Simulation summary

[r²SCAN+SOC] CGe₂Si₃ [P3m1]: volume of the unit cell (6 atoms) = 104.8 Å³
[DFT-PBEsol] P₂TaV₃ [I4mm]: unit cell volume = 157.7 Å³, number of formula units Z = 2
[r²SCAN+U] MgO₆Sm₂Ti [P2₁/c]: unit-cell volume = 233.8 Å³, number of formula units Z = 2
[r²SCAN+rVV10] In₄SSe₃ [Pmn2₁]: unit cell volume = 513.8 Å³, number of formula units Z = 2
[DFT-r2SCAN] BiZr₅ [Cmmm]: unit-cell volume (12 atoms) = 279.8 Å³, volume per atom = 23.32 Å³
[SOGGA] Ta4W [R-3m]: unit cell volume (hexagonal axes, 15 atoms) = 256.9 Å³
[SevenNet-l3i5 (machine-learned potential)] As₄Au₄GeSn₃ [P1]: volume of the unit cell = 310.8 Å³, number of formula units Z = 1, volume per atom = 25.90 Å³
[r²SCAN+U] NiFe2Si2O8 [P21/c]: unit cell volume (26 atoms) = 279.8 Å³, volume per atom = 10.76 Å³
[DFT-r2SCAN] AsOsPd [F4̄3m]: volume of the conventional unit cell = 191.1 Å³, number of atoms in the cell = 12, volume per atom = 15.93 Å³
[rSCAN] In₂Rh [Fm3̄m]: cell volume = 252.8 Å³, number of formula units Z = 4
[DFT-r2SCAN] Pt₃SiY₂ [P6₃/mmc]: cell volume V (Z = 2) = 245.6 Å³
[r²SCAN+U] AlF₆InV [P312]: conventional cell volume = 142.0 Å³, number of atoms in the cell = 9, volume per atom = 15.78 Å³